Simulation summary

Task: estimate the optB88-vdW result for TaCrP (P-62m).
Answer: unit cell volume 120.8 Å³, number of formula units Z 3 and volume per atom 13.42 Å³

Q: What does r²SCAN give for HfZr2C3 (P3m1)?
A: The conventional cell volume is 97.61 Å³, the number of atoms in the cell is 6 and the volume per atom is 16.27 Å³.

Task: estimate the r2SCAN+rVV10 result for K2Ni4GeP3 (Pm).
Answer: volume of the unit cell (10 atoms) 190.4 Å³ and volume per atom 19.04 Å³

Task: estimate the AM05 result for Ti4FeZn (P4/mmm).
Answer: cell volume V (Z = 1) 88.06 Å³

Task: estimate the EAM (force field) result for Ti6MoCo5 (Cmmm).
Answer: cell volume (24 atoms) 354.0 Å³

Q: What does GGA-PBEsol give for Zr4As3O (Cmmm)?
A: The conventional cell volume (16 atoms) is 286.1 Å³ and the volume per atom is 17.88 Å³.

Q: What does GGA-PBEsol give for scheelite-type YAsO4?
A: The conventional cell volume (24 atoms) is 278.0 Å³.

Q: What does r²SCAN give for ordered Cd0.4Hg0.4Zn0.2Se (I-4m2)?
A: The unit cell volume is 557.8 Å³ and the number of atoms in the cell is 20.

Q: What does AM05 give for La2Ti2HfZrPt4 (C222)?
A: The unit cell volume is 427.3 Å³ and the number of formula units Z is 2.

Q: What does HSE give for YWO4 (C2/c)?
A: The unit cell volume is 288.6 Å³, the number of atoms in the cell is 24 and the volume per atom is 12.02 Å³.

Task: estimate the r2SCAN+U result for RbU(PO4)2 (P-3m1).
Answer: unit cell volume (Z = 1) 213.5 Å³

Task: estimate the r2SCAN+rVV10 result for TaNb2VN4 (Pmm2).
Answer: unit cell volume 83.16 Å³ and number of formula units Z 1

Task: estimate the r2SCAN+rVV10 result for Hg2SiSBr3 (P-1).
Answer: volume of the unit cell (14 atoms) 410.6 Å³ and volume per atom 29.33 Å³

Task: estimate the GGA-PBEsol result for TaFeRu2 (P4/mmm).
Answer: conventional cell volume (Z = 1) 54.80 Å³

Q: What does r2SCAN+rVV10 give for In2SeS2 (R-3m)?
A: The unit cell volume (hexagonal axes) is 350.1 Å³ and the number of formula units Z is 3.

Task: estimate the GGA-PBE result for Ga6P5As (R3).
Answer: unit cell volume (hexagonal axes, 36 atoms) 766.2 Å³

Task: estimate the GGA-PBEsol result for HfNiAl (P-62m).
Answer: volume of the conventional unit cell 136.8 Å³ and number of formula units Z 3

Task: estimate the MACE-MPA-0 (machine-learned potential) result for MgZn5S6 (P3m1).
Answer: unit cell volume 248.7 Å³ and number of formula units Z 1

Q: What does r²SCAN give for TiNi4Au (F-43m)?
A: The volume of the conventional unit cell (Z = 4) is 293.8 Å³.

Task: estimate the GGA-PBE result for Cr3GaO (Pm-3m).
Answer: volume of the conventional unit cell 56.37 Å³, number of formula units Z 1 and volume per atom 11.27 Å³

Task: estimate the r²SCAN result for CsCl-type CdLa (Pm-3m).
Answer: unit-cell volume 60.82 Å³, number of formula units Z 1 and volume per atom 30.41 Å³

Q: What does PET-OMAD-S (machine-learned potential) give for ZrRuSi (P-62m)?
A: The conventional cell volume (Z = 3) is 140.0 Å³.

Q: What does HSE give for BaAlIO6 (P312)?
A: The unit-cell volume is 129.1 Å³ and the number of atoms in the cell is 9.

Task: estimate the r2SCAN+rVV10 result for Sn3GeTe4 (Cm).
Answer: unit cell volume 492.3 Å³ and number of formula units Z 2

Q: What does GGA-PBEsol give for Rb2SnF6 (Fm-3m)?
A: The unit-cell volume is 681.7 Å³ and the number of atoms in the cell is 36.

Task: estimate the r2SCANh result for Zn3Te2S (Cmc21).
Answer: unit cell volume 606.0 Å³ and number of formula units Z 4

Q: What does GGA-PBE give for ordered In1.5Al0.5O3 (R3)?
A: The conventional cell volume (hexagonal axes, 30 atoms) is 357.7 Å³ and the volume per atom is 11.92 Å³.

Task: estimate the PET-OMAD-S (machine-learned potential) result for ordered Cs0.5Rb0.5PbBi (Imm2).
Answer: cell volume V (12 atoms) 463.6 Å³

Task: estimate the MACE-MPA-0 (machine-learned potential) result for Y2CoIr2Ni (C2/m).
Answer: volume of the unit cell 202.7 Å³ and number of atoms in the cell 12

Task: estimate the EAM (force field) result for Ti2Al3 (P4/m).
Answer: volume of the unit cell 166.4 Å³ and number of atoms in the cell 10

Q: What does MACE-MPA-0 (machine-learned potential) give for Na2AgNbO4 (I-42m)?
A: The volume of the unit cell is 270.1 Å³, the number of atoms in the cell is 16 and the volume per atom is 16.88 Å³.

Task: estimate the GGA-PBE result for Rb2SiF6 (Fm-3m).
Answer: cell volume V 644.7 Å³ and number of atoms in the cell 36